Calculated properties

Formula, Space group, Theory, Result
Au2Nb3, #139, r2SCAN, volume of the unit cell (Z = 2) 176.9 Å³
rocksalt titanium monocarbide, -, rVV10, volume of the unit cell 82.64 Å³; number of formula units Z 4
Cu19La5P12, #189, r2SCAN, unit cell volume (Z = 1) 555.8 Å³
barium zinc oxysulfide (BaZnOS), #186, r2SCAN, unit-cell volume 171.8 Å³; number of atoms in the cell 8
Zn2SSe, #156, r2SCAN, volume of the conventional unit cell (8 atoms) 169.0 Å³; volume per atom 21.13 Å³
MoTiN2, #164, PBE, cell volume V (4 atoms) 39.49 Å³
Ga2ZnGeN4, #25, PET-OMAD-S (machine-learned potential), conventional cell volume (8 atoms) 91.44 Å³; volume per atom 11.43 Å³
cubic strontium chloride, -, AM05, unit cell volume (12 atoms) 341.1 Å³